DFT results

- CdHg2Mn2O5 in R3m: r²SCAN formation energy per atom -1.06 eV/atom